- AlGa₃Pd₄Sr₂ [P4̄m2, #115]: r2SCAN meta-GGA phonon energy ħω below which 50% of the resistivity ρ(77 K) arises 6.2 meV
- CaMgAu5 [I-4m2]: PBEsol + SOC phonon energy ħω below which 50% of the resistivity ρ(77 K) arises 7.7 meV
- SnRhLa [P6̄2m, #189]: PBEsol + SOC phonon energy ħω below which 50% of the resistivity ρ(77 K) arises 11 meV
- Ni2GeSi [Pmn21]: r2SCAN meta-GGA phonon energy ħω below which 50% of the resistivity ρ(77 K) arises 15 meV
- W2C [Pbcn]: r2SCAN meta-GGA phonon energy ħω below which 50% of the resistivity ρ(77 K) arises 14 meV
- Zr₅C₄N [R3̄m, #166]: r2SCAN meta-GGA phonon energy ħω below which 50% of the resistivity ρ(77 K) arises 22 meV
- half-Heusler PtMgSb [F4̄3m, #216]: r2SCAN meta-GGA phonon energy ħω below which 50% of the resistivity ρ(77 K) arises 9.7 meV
- HfGe [Fm3̄m, #225]: PBEsol + SOC phonon energy ħω below which 50% of the resistivity ρ(77 K) arises 8.3 meV
- milotaite (PdSbSe): PBEsol + SOC phonon energy ħω below which 50% of the resistivity ρ(77 K) arises 11 meV
- Ta₂ZrN [P4/nmm, #129]: PBEsol + SOC phonon energy ħω below which 50% of the resistivity ρ(77 K) arises 13 meV